Crystal, Symmetry, Method, Bulk modulus [GPa]
TaNbAs2, "Pc, No. 7", DFT (PBEsol), 184
Zr2Sn, I4/mmm, PET-MAD-S 1.6 (machine-learned potential), 95
MgPt2Al, P4/mmm, HISS, 163
CaLaCoNbO6, "Pc, No. 7", r2SCAN meta-GGA, 159
Mo3OsIr3, "P63/m, No. 176", r2SCAN+rVV10, 347
LaPtSbO6, "P-31m, No. 162", SevenNet-0 (machine-learned potential), 107
Ba3ZnSn3, C2/m, r2SCAN meta-GGA, 32
Sc4Ni2PdCu, R-3m, r2SCAN meta-GGA, 112
TlEuPS4, "Pnma, No. 62", r2SCAN+rVV10, 29
LiHfCu4, F-43m, DFT (PBEsol), 130
CrSnV3Te8, "R3m, No. 160", r2SCAN+rVV10, 44
Mg4HgZnTe6, "P3m1, No. 156", B3LYP, 35
alpha-BaZrF6, -, r2SCAN meta-GGA, 53
V4Ru5Cu, P4/mmm, r2SCAN meta-GGA, 253
Nb2Ni3Ge, "P63/mmc, No. 194", r2SCAN meta-GGA, 214
ScAs3S6, P21/m, r2SCAN+rVV10, 29
L12 MnNi3, "Pm-3m, No. 221", r2SCAN meta-GGA, 186
LaRhAuZn, Pmma, r2SCAN+rVV10, 99
BaMgIrAl2, P4/mmm, r2SCAN meta-GGA, 72
ScIrCoSi, F-43m, r2SCAN meta-GGA, 192
Lu2BeO4, "Fddd, No. 70", r2SCAN meta-GGA, 171
Sr5CdO6, "C2/m, No. 12", MACE-MPA-0 (machine-learned potential), 86
K2TiP2, "Ibam, No. 72", r2SCAN+rVV10, 29
Ni2GaO2(BO3), Pbam, r2SCAN+U, 188